DFT results

Q: What does LDA give for wurtzite GaAs (P63mc)?
A: The unit cell volume (4 atoms) is 88.23 Å³ and the volume per atom is 22.06 Å³.

Task: estimate the r2SCAN result for CuGaTeSe (Pmm2).
Answer: unit cell volume (Z = 1) 98.04 Å³

Task: estimate the r2SCAN result for Sr5CaAl4 (P4/mmm).
Answer: unit cell volume 344.7 Å³, number of formula units Z 1 and volume per atom 34.47 Å³

Task: estimate the PBEsol result for Ga2Al3P5 (Imm2).
Answer: unit cell volume 406.6 Å³, number of formula units Z 2 and volume per atom 20.33 Å³

Q: What does r2SCAN+rVV10 give for BaTiWO6 (P312)?
A: The unit cell volume is 131.6 Å³, the number of atoms in the cell is 9 and the volume per atom is 14.63 Å³.

Q: What does rigid-ion Morse (force field) give for GeSi3O8 (P3)?
A: The unit cell volume is 211.3 Å³ and the number of formula units Z is 1.

Task: estimate the r2SCAN result for Hf6Fe16Si7 (Fm-3m).
Answer: unit cell volume 1543 Å³, number of atoms in the cell 116 and volume per atom 13.30 Å³

Task: estimate the r2SCAN result for Mg5SSe2Te2 (Imm2).
Answer: unit cell volume 563.2 Å³, number of formula units Z 2 and volume per atom 28.16 Å³